First-principles data

Q: What does rev-vdW-DF2 give for GeH3Cl (Cmc21)?
A: The net moment is 0.00 μB/atom.

Q: What does r²SCAN0 give for monoclinic ZrHf2O6 (#12)?
A: The net moment is 0.00 μB/atom.

Q: What does DFT-r2SCAN give for CrAu14Ge (Amm2)?
A: The net moment is 0.00 μB/atom.

Task: estimate the DFT-r2SCAN result for orthorhombic CrLiN2 (#33).
Answer: net moment 0.25 μB/atom

Task: estimate the DFT-r2SCAN result for monoclinic IrY2Ge (#11).
Answer: net moment 0.00 μB/atom

Task: estimate the r²SCAN+rVV10 result for monoclinic Sr3Ge2P4 (#14).
Answer: net moment 0.00 μB/atom

Task: estimate the DFT-r2SCAN result for monoclinic OsLa2NaO6 (#14).
Answer: net moment 0.00 μB/atom

Q: What does r²SCAN+U+rVV10 give for triclinic CoSb2S2O4F12 (#2)?
A: The net moment is 0.14 μB/atom.